DFT results

MoO2Cl2·H2O (No. 31)
functional: r²SCAN+rVV10
Cl 3p orbital occupancy per atom: 5.3
occupied Cl 3p band center relative to the valence band maximum: -1.04 eV

FeLaGe2 (No. 2)
functional: DFT (r2SCAN)
La 5d orbital occupancy per atom: 2.2
La 5d-band center vs. E_F (occupied states): -2.60 eV
La 4f orbital occupancy per atom: 0.2
La 4f-band center vs. E_F (occupied states): -1.67 eV
Fe 3d orbital occupancy per atom: 6.8
Fe 3d-band center vs. E_F (occupied states): -2.48 eV

Ac2Mn2O3Se2 (I4/mmm)
functional: DFT (r2SCAN)
O 2p orbital occupancy per atom: 4.8
occupied O 2p band center relative to the valence band maximum: -3.47 eV
Se 4p orbital occupancy per atom: 4.8
occupied Se 4p band center relative to the valence band maximum: -2.89 eV

Ag4SeO4I2 (No. 33)
functional: DFT (r2SCAN)
Ag 4d orbital occupancy per atom: 9.9
occupied Ag 4d band center relative to the valence band maximum: -2.44 eV
Se 4p orbital occupancy per atom: 1.4
occupied Se 4p band center relative to the valence band maximum: -6.82 eV
I 5p orbital occupancy per atom: 5.4
occupied I 5p band center relative to the valence band maximum: -2.43 eV

Zn11AuY (No. 12)
functional: DFT (r2SCAN)
Y 4d orbital occupancy per atom: 3.0
Y 4d-band center vs. E_F (occupied states): -2.06 eV
Au 5d orbital occupancy per atom: 9.7
Au 5d-band center vs. E_F (occupied states): -5.51 eV
Zn 3d orbital occupancy per atom: 10
Zn 3d-band center vs. E_F (occupied states): -7.70 eV

Ti6Ca2O11N2 (No. 8)
functional: DFT (r2SCAN)
Ti 3d orbital occupancy per atom: 2.0
occupied Ti 3d band center relative to the valence band maximum: -3.26 eV
O 2p orbital occupancy per atom: 5.0
occupied O 2p band center relative to the valence band maximum: -2.91 eV
N 2p orbital occupancy per atom: 4.1
occupied N 2p band center relative to the valence band maximum: -1.41 eV

TmAu (Cmcm)
functional: DFT (r2SCAN)
Tm 5d orbital occupancy per atom: 2.1
Tm 5d-band center vs. E_F (occupied states): -2.65 eV
Au 5d orbital occupancy per atom: 9.5
Au 5d-band center vs. E_F (occupied states): -5.35 eV

Zr3LaBa4O12 (No. 229)
functional: DFT (r2SCAN)
Zr 4d orbital occupancy per atom: 1.8
Zr 4d-band center vs. E_F (occupied states): -2.63 eV
O 2p orbital occupancy per atom: 5.0
O 2p-band center vs. E_F (occupied states): -1.63 eV

BaMg3Ga2 (C2/m)
functional: DFT (r2SCAN)
Ba 5p orbital occupancy per atom: 6.0
Ba 5p-band center vs. E_F (occupied states): -13.64 eV
Ga 4s orbital occupancy per atom: 1.6
Ga 4s-band center vs. E_F (occupied states): -5.98 eV
Ga 4p orbital occupancy per atom: 3.5
Ga 4p-band center vs. E_F (occupied states): -1.63 eV

Sc5Cu2Te (I4/mcm)
functional: DFT (r2SCAN)
Sc 3d orbital occupancy per atom: 1.9
Sc 3d-band center vs. E_F (occupied states): -1.48 eV
Cu 3d orbital occupancy per atom: 9.6
Cu 3d-band center vs. E_F (occupied states): -3.43 eV
Te 5s orbital occupancy per atom: 1.7
Te 5s-band center vs. E_F (occupied states): -12.88 eV

ScCu5Al7 (Imm2)
functional: DFT (r2SCAN)
Sc 3d orbital occupancy per atom: 2.1
Sc 3d-band center vs. E_F (occupied states): -1.98 eV
Cu 3d orbital occupancy per atom: 9.7
Cu 3d-band center vs. E_F (occupied states): -4.11 eV
Al 3p orbital occupancy per atom: 2.5
Al 3p-band center vs. E_F (occupied states): -4.20 eV

Ba2RhSn2 (C2/m)
functional: DFT (r2SCAN)
Sn 5p orbital occupancy per atom: 3.3
Sn 5p-band center vs. E_F (occupied states): -1.86 eV

PuTlSe4 (No. 125)
functional: r²SCAN+rVV10
Se 4p orbital occupancy per atom: 4.2
occupied Se 4p band center relative to the valence band maximum: -3.17 eV

BiSnSc4Te2 (No. 10)
functional: r²SCAN+rVV10
Te 5p orbital occupancy per atom: 4.7
Te 5p-band center vs. E_F (occupied states): -4.27 eV

PtY5S4 (No. 139)
functional: DFT (r2SCAN)
Y 4d orbital occupancy per atom: 2.1
Pt 5d orbital occupancy per atom: 9.0
Pt 5d-band center vs. E_F (occupied states): -3.61 eV
S 3p orbital occupancy per atom: 4.7
S 3p-band center vs. E_F (occupied states): -5.32 eV

CsCl-type HgHo
functional: DFT (r2SCAN)
Ho 5d orbital occupancy per atom: 2.4
Ho 5d-band center vs. E_F (occupied states): -2.25 eV
Hg 5d orbital occupancy per atom: 9.8
Hg 5d-band center vs. E_F (occupied states): -7.87 eV

ScZrRu (Ima2)
functional: DFT (r2SCAN)
Sc 3d orbital occupancy per atom: 1.7
Sc 3d-band center vs. E_F (occupied states): -1.75 eV
Zr 4d orbital occupancy per atom: 3.0
Zr 4d-band center vs. E_F (occupied states): -1.95 eV
Ru 4d orbital occupancy per atom: 7.5
Ru 4d-band center vs. E_F (occupied states): -2.41 eV

Nb5Bi4 (I4/m)
functional: DFT (r2SCAN)
Nb 4d orbital occupancy per atom: 4.3
Nb 4d-band center vs. E_F (occupied states): -1.94 eV
Bi 6s orbital occupancy per atom: 1.7
Bi 6s-band center vs. E_F (occupied states): -11.30 eV
Bi 6p orbital occupancy per atom: 3.3
Bi 6p-band center vs. E_F (occupied states): -3.10 eV

TaK2RbTe4 (No. 121)
functional: r²SCAN+rVV10
Rb 4p orbital occupancy per atom: 6.0
occupied Rb 4p band center relative to the valence band maximum: -11.08 eV
K 3p orbital occupancy per atom: 6.0
occupied K 3p band center relative to the valence band maximum: -13.86 eV
Ta 5d orbital occupancy per atom: 3.7
occupied Ta 5d band center relative to the valence band maximum: -1.95 eV

NbK2Br4F2 (No. 12)
functional: r²SCAN+rVV10
F 2p orbital occupancy per atom: 5.5
occupied F 2p band center relative to the valence band maximum: -5.84 eV

YbCa2SbO6 (No. 7)
functional: DFT (r2SCAN)
Sb 5p orbital occupancy per atom: 1.1
occupied Sb 5p band center relative to the valence band maximum: -4.20 eV
O 2p orbital occupancy per atom: 5.1
occupied O 2p band center relative to the valence band maximum: -1.91 eV

Ba2CuAuP2 (P-6m2)
functional: r²SCAN+rVV10
Ba 5p orbital occupancy per atom: 6.0
Ba 5p-band center vs. E_F (occupied states): -13.85 eV
Cu 3d orbital occupancy per atom: 9.8
Cu 3d-band center vs. E_F (occupied states): -3.18 eV
Au 5d orbital occupancy per atom: 9.7
Au 5d-band center vs. E_F (occupied states): -5.37 eV

CaLa3Co (C2/m)
functional: DFT (r2SCAN)
La 5d orbital occupancy per atom: 2.3
La 5d-band center vs. E_F (occupied states): -1.31 eV
La 4f orbital occupancy per atom: 0.2
La 4f-band center vs. E_F (occupied states): -1.40 eV
Co 3d orbital occupancy per atom: 7.9
Co 3d-band center vs. E_F (occupied states): -1.92 eV

C4H3FN2O2 (No. 14)
functional: r²SCAN+rVV10
N 2p orbital occupancy per atom: 3.6
occupied N 2p band center relative to the valence band maximum: -5.99 eV
F 2p orbital occupancy per atom: 5.2
occupied F 2p band center relative to the valence band maximum: -5.91 eV